DFT results

DFT (r2SCAN) gives Rh and Zn on each other's sites in orthorhombic Rh8Zn5B4 [Cmmm] (charge: 0) a close anti-site pair energy of 2.22 eV.